Computed values

* trilithium tantalate (Li3TaO4) (I4̄3m, No. 217): r2SCAN, harmonic, at constant volume harmonic heat capacity CV at 298 K (r2SCAN) 149.6 J/(mol K)
* V-Co-Ga compound VCoGa₂ (Pnma, No. 62): r2SCAN, harmonic, at constant volume harmonic heat capacity CV at 298 K (r2SCAN) 92.8 J/(mol K)
* erbium hafnate pyrochlore (Er2Hf2O7): r2SCAN, harmonic, at constant volume harmonic heat capacity CV at 298 K (r2SCAN) 218 J/(mol K)
* CaF2 (Pnma): r2SCAN, harmonic, at constant volume harmonic heat capacity CV at 298 K (r2SCAN) 65.1 J/(mol K); vs measured: CaF2 (Fm-3m): heat capacity = 67.03 J/(mol K)
* Rh-Sn compound Rh₃Sn (P6₃/mmc, No. 194): r2SCAN, harmonic, at constant volume harmonic heat capacity CV at 298 K (r2SCAN) 95.2 J/(mol K)
* Sc2Pt5Al (Pbam): r2SCAN, harmonic, at constant volume harmonic heat capacity CV at 298 K (r2SCAN) 188.0 J/(mol K)
* Zr2Si (I4/mcm): r2SCAN, harmonic, at constant volume harmonic heat capacity CV at 298 K (r2SCAN) 68.1 J/(mol K)
* B2 rubidium fluoride (RbF): r2SCAN, harmonic, at constant volume harmonic heat capacity CV at 298 K (r2SCAN) 48.0 J/(mol K); vs measured: RbF (Fm-3m): heat capacity = 50.6 J/(mol K) (298.15 K)
* Na2BaO (I4/mmm): r2SCAN, harmonic, at constant volume harmonic heat capacity CV at 298 K (r2SCAN) 96.0 J/(mol K)
* hafnium gallium antimonide (HfGaSb) (Fdd2, No. 43), element: Sb: r2SCAN+rVV10, harmonic, at constant volume harmonic heat capacity CV at 298 K (r2SCAN) 72.3 J/(mol K)
* magnesium zirconium hydride (MgZr₂H₆) (R3̄m, No. 166), element: H: r2SCAN, harmonic, at constant volume harmonic heat capacity CV at 298 K (r2SCAN) 93.6 J/(mol K)
* orthorhombic strontium hafnium oxide (SrHfO3) (Pnma, No. 62): r2SCAN, harmonic, at constant volume harmonic heat capacity CV at 298 K (r2SCAN) 102.0 J/(mol K); vs measured: heat capacity = 103.9 J/(mol K) (300 K)
* Nb₂BS (P6₃/mmc, No. 194): r2SCAN, harmonic, at constant volume harmonic heat capacity CV at 298 K (r2SCAN) 80.0 J/(mol K)
* CuSbS (Pmn2₁, No. 31): r2SCAN, harmonic, at constant volume harmonic heat capacity CV at 298 K (r2SCAN) 71.1 J/(mol K)
* chalcopyrite silver gallium ditelluride (AgGaTe2): r2SCAN+rVV10, harmonic, at constant volume harmonic heat capacity CV at 298 K (r2SCAN) 96.4 J/(mol K)
* Nb11VB23H (P1), element: H: r2SCAN, harmonic, at constant volume harmonic heat capacity CV at 298 K (r2SCAN) 569 J/(mol K)
* Ho₄As₃S (I4/mmm, No. 139): r2SCAN, harmonic, at constant volume harmonic heat capacity CV at 298 K (r2SCAN) 190.4 J/(mol K)
* lanthanum iridium germanide (LaIr₂Ge₂) (P4/nmm, No. 129): r2SCAN, harmonic, at constant volume harmonic heat capacity CV at 298 K (r2SCAN) 119.0 J/(mol K)
* WRu2Be (Fm-3m), element: Be: r2SCAN, harmonic, at constant volume harmonic heat capacity CV at 298 K (r2SCAN) 88.8 J/(mol K)
* Ti₉O₂N₄ (P3̄c1, No. 165): r2SCAN, harmonic, at constant volume harmonic heat capacity CV at 298 K (r2SCAN) 286 J/(mol K)
* MgSi₂B₂O₈ (P1̄, No. 2): r2SCAN+rVV10, harmonic, at constant volume harmonic heat capacity CV at 298 K (r2SCAN) 181 J/(mol K)
* hafnium(IV) carbide (HfC) (P6₃/mmc, No. 194): r2SCAN, harmonic, at constant volume harmonic heat capacity CV at 298 K (r2SCAN) 37.8 J/(mol K); vs measured: HfC (B1, Fm-3m): heat capacity = 37.4 J/(mol K)
* manganese nickel germanide (MnNi₃Ge₂) (P6₃/mmc, No. 194): r2SCAN, harmonic, at constant volume harmonic heat capacity CV at 298 K (r2SCAN) 140.4 J/(mol K)
* strontium gallium tantalate (Sr2GaTaO6) (I4/m, No. 87): r2SCAN, harmonic, at constant volume harmonic heat capacity CV at 298 K (r2SCAN) 199 J/(mol K)